Computed values

CrGeTe3 [R-3] was studied in r2SCAN+rVV10 shifted to the HSE06 gap, where its n∞ equals 3.53, its high-frequency relative permittivity equals 12.5, its n(589 nm) equals 4.17, its birefringence Δn at long wavelengths equals 0.531, its birefringence at a wavelength of 589 nm equals 0.844 and its threshold energy for direct absorption of 1 per micrometer equals 1.35 eV. Pt on the Pd site (9-fold site) in Pd3Te2 [Cmcm] (doped with 5.56% platinum) was studied in hybrid DFT (HSE06), where its near-Fermi-level density of states (DOS, window half-width ≈ 0.4 eV) equals 0.414 states/eV per atom. V4SnC2Se [P-6m2] was studied in DFT (r2SCAN), where its average volume per atom equals 12.9 Å³ per atom. Within DFT (r2SCAN), SrCoIrB2 [I-4m2] is found to have a G-modulus of 69.6 GPa, a Young's modulus (Y) of 172 GPa, a Poisson's coefficient ν of 0.23, a calculated density of 7.94 g/cm³, a bulk modulus −V(∂P/∂V) of 99.4 GPa and an elastic anisotropy index Aᵁ of 1.4. CaAsS3 [P21/c] was studied in DFT (r2SCAN), where its elastic modulus c44 equals 20.3 GPa, its elastic modulus c55 equals 17.1 GPa, its elastic modulus c66 equals 20.8 GPa, its elastic modulus c15 equals 1.0 GPa, its elastic modulus c25 equals -2.5 GPa and its elastic modulus c35 equals 4.3 GPa. Within hybrid DFT (HSE06), Cs2MgSn3Se8 [P212121] (remark: it relaxed far from the starting structure) is found to have a calculated lowest direct bandgap of 2.49 eV. When it is measured, the band gap is 1.92 eV (orthorhombic). V4FeIr5 [P4/mmm] was studied in DFT (r2SCAN), where its total magnetic moment per atom equals 0.00 μB per atom. SrPd2Al2 [P4/nmm] was studied in DFT (r2SCAN), where its electric field gradient (EFG) Vzz at strontium nuclei equals 1.11 ×10²¹ V/m², its strontium electric field gradient (EFG) asymmetry parameter equals 0.00, its absolute value of eQV_zz/h at the strontium nucleus equals 8.15 MHz and its max. NQR freq. (Sr) equals 1.36 MHz. Within DFT (r2SCAN), AgPd4Se8 [F-43m] is found to have an electric field gradient (EFG) Vzz at silver nuclei of 0.00 ×10²¹ V/m². Within DFT (r2SCAN), ScHfZrCu [P4mm] is found to have an electric field gradient (EFG) Vzz at copper nuclei of -1.99 ×10²¹ V/m², a copper electric field gradient (EFG) asymmetry parameter of 0.00, an absolute value of eQV_zz/h at the copper nucleus of 10.6 MHz and a max. NQR freq. (Cu) of 5.29 MHz. MgFe2NbO6 [P1] was studied in r2SCAN+U, where its average volume per atom equals 10.8 Å³ per atom. C16H11N5O7 [P-1] was studied in r2SCAN+rVV10, where its hull distance equals 471 meV per atom, its cohesive energy equals 5.05 eV atom⁻¹ and its calculated density equals 1.71 g/cm³. Within r2SCAN with HSE06 band edges, Zn vacancy in ZnInPS [R3m] (remark: further charges may be stable) is found to have a ZPL (e⁻ capture at q = -1) of 0.97 eV, an E_rel (e⁻ capture at q = -1) of 0.56 eV, a mean phonon energy of the q → q − 1 electron-capture transition with q = -1 of 19 meV, a lower bound on the HR factor for electron capture at charge -1 of 30.3 and a classical electron capture barrier ΔEb (initial charge -1) of 0.07 eV. TlNdTe2 [R-3m] was studied in hybrid DFT (HSE06) (remark: 4f levels left out), where its calculated VBM–CBM gap equals 0.93 eV. hexagonal phosphorus pentoxide [R3c] was studied in DFT (r2SCAN), where its calculated VBM–CBM gap equals 6.54 eV. As measured, P4O10 (amorphous) has an optical gap of 8.6 eV (UV absorption edge). A neutral Ag-site vacancy in TiAg2Al9 [P4/mmm] (calculated in a cell of 48 atoms) was studied in DFT (r2SCAN), where its average displacement of first-nearest-neighbor atoms away from the defect site equals -0.053 Å and its maximum change in position of a host atom equals 0.218 Å.